First-principles data

1. La2AcTl [No. 123]: PBEsol with the coupling to phonons Sommerfeld coefficient γ 39.19 mJ/(mol K²)
2. Zr6VSiC2 [No. 225]: DFT-PBE largest atomic moment 2.36 μB, magnetisation 0.18 T, size of the spin polarisation at Fermi level 43 %, lead of parallel spins over the best other order 21 meV per magnetic atom
3. NaCuFe2S4 [No. 8]: r²SCAN+rVV10 formation energy -0.7 eV per atom
4. Zn2STe [No. 115], (001)-plane biaxial strain: +1.5%: Stillinger-Weber (force field) energy relative to the unstrained cell 4.140 meV/atom, mean in-plane stress, positive in tension 1.766 GPa
5. Cd4S2TeSe [No. 121]: GLLB-SC mean electron effective mass 0.12 electron masses
6. EuAu2 [Imma]: DFT-PBE formation energy -0.8 eV per atom
7. CsPd3Hg5 [No. 191], (0001) slab: DFT (r2SCAN) work function 2.4 eV
8. antifluorite Li2S: GW (G0W0 from PBE) calculated smallest direct gap 6.039 eV
9. MoGeC2 [No. 160]: PET-MAD-S 1.6 (machine-learned potential) lowest optical phonon at the zone centre (negative if imaginary) 128.5 cm⁻¹
10. BN [F-43m]: DFT-PBEsol Poisson's ratio (Hill average) 0.123, Vickers hardness (empirical estimate) 58.85 GPa, longitudinal speed of sound in a polycrystal 16.07 km/s, transverse speed of sound in a polycrystal 10.54 km/s, elastic Debye temperature 1905 K [experiment: Poisson's ratio 0.121 (cubic, 298 K, isotropic aggregate average from single-crystal elastic constants), Knoop hardness 47 GPa (cubic, HK0.1 load), longitudinal speed of sound 16000 m/s, or 16 km/s (zinc blende, orientational average, inelastic X-ray scattering), transverse speed of sound 10780 m/s, or 10.78 km/s (zincblende, orientational average, from measured elastic moduli), Debye temperature 1700 K (zincblende)]
11. InS [No. 194], sheet, 2L: PET-OMAD-S+D3(BJ) (machine-learned potential) cleavage energy 0.5 J/m²
12. SmBiV2O8 [No. 119]: hybrid DFT (HSE06) (remark: 4f levels left out) calculated least direct gap 4.57 eV
13. WS2 with 10% MoS2, doped with 10^18.5 cm⁻³ Ta, grown at 800 °C with anion share 1 and 10^−2 bar of hydrogen, annealed at 500 °C: r²SCAN (remark: hydrogen from H2 or its compound with the anion, whichever gives it the lower chemical potential) log10 of the holes per cm³ 17.95, acceptor level 0.109 eV, supersaturation -0.839 eV
14. zinc-blende GaP [No. 216], P = 4 GPa: MS2 mean electron effective mass 0.32 electron masses [experiment: GaP (F-43m): electron mass 0.25 m_e (n-type, cyclotron mass, B along [100], pulsed-field cyclotron resonance)]
15. SrRh2H6 [No. 227]: DFT (r2SCAN) formation energy -0.4 eV per atom
16. rock-salt CaS [Fm-3m]: DFT-PBEsol elastic constant C44 33.95 GPa, Poisson's ratio (Hill average) 0.222, longitudinal speed of sound in a polycrystal 6.632 km/s, transverse speed of sound in a polycrystal 3.963 km/s, elastic Debye temperature 463.7 K
17. rock-salt SrO: DFT (r2SCAN) net magnetic moment 0.0 μB per atom
18. MoSTe [No. 160], sheet, 1L nanosheet: PBE+D3(BJ) cleavage energy 0.7 J/m²
19. Cd3MnS4 [No. 215]: DFT (r2SCAN) volume 24 Å³ per atom
20. KBa2ScS4 [No. 65]: r²SCAN+rVV10 density 3.59 g/cm³, energy above competing phases 99 meV/atom, cohesive energy 4.89 eV/atom
21. BeF2 [No. 9]: r²SCAN+rVV10 formation energy -3.5 eV per atom [experiment: BeF2 (phase not stated): formation enthalpy -1026.8 kJ/mol, or -3.5474 eV/atom (298 K)]
22. cubic Li3Sb: DFT-PBEsol lattice constant a 6.489 Å, density 3.465 g/cm³, mean distance to the nearest neighbour 2.810 Å [experiment: a = 6.56 Å (β, cubic), density 3.29 g/cm³ (β)]
23. TaHfC2 [No. 164], at the lattice parameters of TaNbC2: DFT-PBE density of states within about 0.2 eV of the Fermi level 0.278 states/eV per atom, mean Fermi velocity 6.114 10⁵ m/s
24. Li5Nd4LuSe2S8 [P1]: DFT (r2SCAN) bulk modulus 43 GPa